Computed values

Interstitial Cd in Cd4BeS5 in I-4 was studied in DD-RSH-CAM (remark: further charges may be stable), where its transition level above valence band (+2/+1) equals 2.64 eV, its transition level below conduction band (+2/+1) equals 0.50 eV, its transition level above valence band (+1/0) equals 2.79 eV and its transition level below conduction band (+1/0) equals 0.35 eV. C on N's site next to P on Si's site in Si2N2O in Cmc21 was studied in hybrid DFT (HSE06), where its transition level above valence band (+1/0) equals 1.42 eV, its transition level below conduction band (+1/0) equals 5.19 eV, its transition level above valence band (0/-2) equals 5.67 eV and its transition level below conduction band (0/-2) equals 0.93 eV. Within hybrid DFT (HSE06), an aluminum antisite on the germanium site in ZnAl2GeN4 in I-42m, no. 121 (remark: further charges may be stable) is found to have a transition level above valence band (+1/0) of 0.24 eV, a transition level below conduction band (+1/0) of 3.99 eV, a transition level above valence band (0/-1) of 0.60 eV and a transition level below conduction band (0/-1) of 3.63 eV. Within hybrid DFT (HSE06), a magnesium substitutional on aluminum in half-Heusler LiAlGe is found to have a transition level above valence band (0/-1) of 0.02 eV and a transition level below conduction band (0/-1) of 0.40 eV. Ga on Zr's site next to Mg on Zr's site in monoclinic ZrO2 in P21/c was studied in hybrid DFT (HSE06) (remark: the host may rearrange around Ga_Zr–Mg_Zr(-1)), where its transition level above valence band (-1/-3) equals 1.87 eV and its transition level below conduction band (-1/-3) equals 3.34 eV. Sr on Ag's site in Ag2CdSnSe2S2 in Fmm2 was studied in hybrid DFT (HSE06), where its transition level above valence band (+1/0) equals 0.89 eV and its transition level below conduction band (+1/0) equals 0.01 eV. Within hybrid DFT (HSE06), a nitrogen substitutional on sulfur in cesium praseodymium promethium sulfide (Cs3Pr2PmS6) in C2/m, no. 12 (site 8j at 0.23 0.34 0.69) (remark: 4f levels left out) is found to have a transition level above valence band (+2/+1) of 1.08 eV, a transition level below conduction band (+2/+1) of 1.92 eV, a transition level above valence band (+1/-1) of 1.22 eV and a transition level below conduction band (+1/-1) of 1.78 eV. Within hybrid DFT (HSE06), a vacancy on the silicon sublattice in ordered MgSn0.5Si0.5As2 in I-4, no. 82 is found to have a transition level above valence band (+2/+1) of 0.31 eV, a transition level below conduction band (+2/+1) of 1.58 eV, a transition level above valence band (+1/0) of 0.33 eV, a transition level below conduction band (+1/0) of 1.56 eV, a transition level above valence band (0/-2) of 1.60 eV and a transition level below conduction band (0/-2) of 0.30 eV. Nb on Ti's site in amorphous TiO2 (mean over sites) was studied in hybrid DFT (HSE06) (remark: this method failed its lab check; a learned potential made the glass; the carrier often lies away from the defect), where its transition level above valence band (+1/0) equals 3.68 eV, its transition level below conduction band (+1/0) equals 0.56 eV, its transition level above valence band (0/-1) equals 3.49 eV, its transition level below conduction band (0/-1) equals 0.75 eV, its transition level above valence band (+1/-1) equals 3.59 eV and its transition level below conduction band (+1/-1) equals 0.65 eV. O vacancy in Al2SiO5 in Pnnm (site 4g at 0.08 0.14 0) was studied in DD-RSH-CAM (remark: further charges may be stable), where its transition level above valence band (+2/0) equals 5.24 eV and its transition level below conduction band (+2/0) equals 4.16 eV. A tellurium substitutional on arsenic in monoclinic silicon arsenide (site 4i at 0.04 0 0.32) was studied in r2SCAN+rVV10 with HSE06 band edges, where its transition level above valence band (+1/-1) equals 1.19 eV and its transition level below conduction band (+1/-1) equals 0.33 eV. Within DD-RSH-CAM, a niobium antisite on the scandium site in scandium niobium oxide (Sc11Nb3O24) in P1, no. 1 (site 1a at 0.18 0.36 0.88) (remark: further charges may be stable) is found to have a transition level above valence band (+2/+1) of 4.33 eV and a transition level below conduction band (+2/+1) of 1.48 eV. Within hybrid DFT (HSE06), an oxygen substitutional on nitrogen in Ho2Si4CN6 in P2_1/c, no. 14 (site 4e at 0.26 0.53 0.78) (remark: 4f levels left out) is found to have a transition level above valence band (+1/-1) of 3.48 eV and a transition level below conduction band (+1/-1) of 0.95 eV. Within hybrid DFT (HSE06), a mercury antisite on the cesium site in cesium lithium mercury sulfide (CsLiHgS2) in Cmme, no. 67 is found to have a transition level above valence band (+1/-1) of 1.24 eV and a transition level below conduction band (+1/-1) of 2.25 eV. Within hybrid DFT (HSE06), a nitrogen substitutional on oxygen in BiGaTeO6 in P312, no. 149 is found to have a transition level above valence band (0/-1) of 1.12 eV and a transition level below conduction band (0/-1) of 2.47 eV. A vacancy on the selenium sublattice in ZnIn2TeSe3 in P1, no. 1 (site 1a at 0.65 0.62 0.75) was studied in DD-RSH-CAM (remark: further charges may be stable), where its transition level above valence band (+2/0) equals 0.56 eV and its transition level below conduction band (+2/0) equals 1.42 eV.